First-principles data

orthorhombic Bi1 C2 P3 Y8 (Amm2) by PET-OMat-S (machine-learned potential) → formation energy -0.8 eV/atom
orthorhombic Fe1 Ge2 Nb1 (Pbam) by r2SCAN meta-GGA → formation energy -0.2 eV/atom
orthorhombic Co4 Ir2 Ta1 Ti1 (Pmm2) by BEEF-vdW (remark: doubtful) → formation energy -0.4 eV/atom
Pd3Ge (Pm-3m) by r2SCAN meta-GGA → formation energy -0.3 eV/atom
trigonal Al5 Ga1 O9 (P$\bar{3}$) by r2SCAN meta-GGA → formation energy -3.1 eV/atom
tetragonal B2 C1 La1 Pd2 (I4/mmm) by r2SCAN meta-GGA → formation energy -0.6 eV/atom
hexagonal Co1 Nb1 Si1 (P$\bar{6}$2m) by DFT (PBEsol) → formation energy -0.6 eV/atom
Na2AuBi (Cmcm) by r2SCAN+rVV10 → formation energy -0.4 eV/atom
trigonal Hf2 Se3 Te1 (P3m1) by HSE06+D3(BJ) → formation energy -1.4 eV/atom
cubic Ba1 Bi1 N3 (Pm$\bar{3}$m) by r2SCAN+SOC → formation energy 0.9 eV/atom
monoclinic K2 S3 Se1 Sn1 Th1 (Pm) by r2SCAN meta-GGA → formation energy -1.6 eV/atom
C5H10Cl4N3O2P3 (P-1) by r2SCAN+rVV10 → formation energy -0.5 eV/atom
CoPdO$_2$ delafossite by LAK → formation energy -1.2 eV/atom
stannite-type CuZn$_2$InSe$_4$ by r2SCAN meta-GGA → formation energy -0.7 eV/atom
tetragonal Au1 Cu1 Ge2 La1 (I$\bar{4}$m2) by HSE06 hybrid DFT (remark: doubtful: it includes the strain energy of another functional's geometry) → formation energy -0.7 eV/atom
tetragonal Cu8 Ga1 In3 Sc2 Ti2 (I4/mmm) by PET-OMat-S (machine-learned potential) → formation energy -0.1 eV/atom